Computed values

Q: What does r2SCAN give for NaGaBr3 in R-3?
A: The ΔE vs. competing phases is 31 meV/atom.

Task: estimate the r2SCAN result for LiPtH in P4/mmm, no. 123.
Answer: ΔE vs. competing phases 34 meV/atom and DOS at E_F 0.20 per eV per atom

Q: What does r2SCAN give for V3NF5 in Pmn2_1, no. 31?
A: The ΔE vs. competing phases is 86 meV/atom.

Q: What does r2SCAN+U give for VSiF6 in R-3?
A: The ΔE vs. competing phases is -47 meV/atom.

Task: estimate the r2SCAN+U result for Cr2VWO8 in Imm2, no. 44.
Answer: ΔE vs. competing phases 16 meV/atom

Q: What does r2SCAN give for LaThN2 in I4_1/amd, no. 141?
A: The ΔE vs. competing phases is 25 meV/atom and the DOS at E_F is 0.31 per eV per atom.

Q: What does r2SCAN+U give for Mn2GeO4 in I-42d?
A: The ΔE vs. competing phases is 6 meV/atom.

Q: What does r2SCAN give for RbCdF3 in R-3, no. 148?
A: The ΔE vs. competing phases is 56 meV/atom.

Task: estimate the r2SCAN result for Ti3Pt3ZnSb2 in P3m1.
Answer: ΔE vs. competing phases 21 meV/atom

Q: What does rev-vdW-DF2 give for Hg3(SO4)S2 in Cm, no. 8?
A: The ΔE vs. competing phases is 11 meV/atom.

Task: estimate the r2SCAN+rVV10 result for YAgSn2Se4 in Cmmm, no. 65.
Answer: ΔE vs. competing phases 48 meV/atom and DOS at E_F 0.00 per eV per atom

Task: estimate the r2SCAN result for LaAu2In2 in P4/nmm, no. 129.
Answer: ΔE vs. competing phases 20 meV/atom and DOS at E_F 0.55 per eV per atom

Q: What does PBE give for Pu7Mg5B6 in P31m, no. 157?
A: The ΔE vs. competing phases is 24 meV/atom and the DOS at E_F is 1.45 per eV per atom.

Q: What does r2SCAN give for La3TlGe in P6_3/mmc, no. 194?
A: The ΔE vs. competing phases is 76 meV/atom and the DOS at E_F is 0.46 per eV per atom.

Q: What does r2SCAN+rVV10 give for TcBr3 in Fddd, no. 70?
A: The ΔE vs. competing phases is 28 meV/atom, the cohesive energy is 3.28 eV/atom and the DOS at E_F is 0.06 per eV per atom.

Q: What does r2SCAN+rVV10 give for TlCuS in P4/nmm, no. 129?
A: The ΔE vs. competing phases is 19 meV/atom.

Task: estimate the r2SCAN+U result for PbMnSi2O6 in C2, no. 5.
Answer: ΔE vs. competing phases 89 meV/atom

Task: estimate the PBE result for Y2ScIn3 in P-3m1, no. 164.
Answer: ΔE vs. competing phases 22 meV/atom

Task: estimate the r2SCAN result for NaCaAl4 in F-43m.
Answer: ΔE vs. competing phases 21 meV/atom

Q: What does r2SCAN give for Ba2CoSbO6 in R-3m?
A: The ΔE vs. competing phases is -14 meV/atom.

Q: What does r2SCAN+U give for BaSr2Mn3O9 in P4/mmm, no. 123?
A: The ΔE vs. competing phases is 78 meV/atom.

Q: What does HSE06 give for PbZn(BO3)2 in R-3, no. 148?
A: The ΔE vs. competing phases is 40 meV/atom.

Task: estimate the r2SCAN result for Ba2NiFeO6 in P4/mmm, no. 123.
Answer: ΔE vs. competing phases 160 meV/atom and DOS at E_F 0.54 per eV per atom

Task: estimate the r2SCAN result for Na2Ca5I12 in C2/m, no. 12.
Answer: ΔE vs. competing phases 11 meV/atom and cohesive energy 3.23 eV/atom

Q: What does r2SCAN+rVV10 give for Cs4I3Cl in P4/mmm?
A: The ΔE vs. competing phases is 22 meV/atom.

Q: What does r2SCAN give for PtGeS in R3, no. 146?
A: The ΔE vs. competing phases is -209 meV/atom.

Q: What does r2SCAN+U+rVV10 give for Ba2CoO3I in P4/nmm, no. 129?
A: The ΔE vs. competing phases is 37 meV/atom.

Task: estimate the r2SCAN result for LaCoGe3 in I4mm, no. 107.
Answer: ΔE vs. competing phases -45 meV/atom and DOS at E_F 0.35 per eV per atom

Q: What does r2SCAN give for BaCrSe2 in Cmcm, no. 63?
A: The ΔE vs. competing phases is 29 meV/atom.

Task: estimate the r2SCAN result for NaMgIn2 in P4/nmm, no. 129.
Answer: ΔE vs. competing phases 48 meV/atom and DOS at E_F 0.28 per eV per atom

Task: estimate the r2SCAN result for MgPtGe in Pnma.
Answer: ΔE vs. competing phases 25 meV/atom and DOS at E_F 0.35 per eV per atom

Task: estimate the r2SCAN result for K2PdAs2 in Cmcm, no. 63.
Answer: ΔE vs. competing phases -75 meV/atom